- ordered Cd0.5Zn0.5S [P-4m2, no. 115]: PBEsol on HSE06 bands + spin-orbit coupling hole mobility at 300 K (in the basal plane) 43.69 cm²/(V s), hole mobility at 300 K (along c) 39.52 cm²/(V s), hole mobility at 300 K (along the stress) 39.52 cm²/(V s), hole mobility at 300 K (across the stress, on average) 43.69 cm²/(V s)
- HfSiC2 [P3m1, no. 156]: PBEsol on HSE06 bands + spin-orbit coupling hole mobility at 300 K (in the basal plane) 36.58 cm²/(V s), hole mobility at 300 K (along c) 20.42 cm²/(V s), hole mobility at 300 K (along the stress) 20.42 cm²/(V s), hole mobility at 300 K (across the stress, on average) 36.58 cm²/(V s)